At the r2SCAN+rVV10 level, Ba2GeTe5 (Cm, #8) shows a formation energy from the elements of -1.0 eV/atom.
At the r²SCAN level, CaMg2In4 (I4/mmm, #139) shows a formation energy from the elements of -0.3 eV/atom.
According to GGA-PBEsol, Rb2AuF5 (P4/mmm, #123) has a formation energy from the elements of -1.9 eV/atom.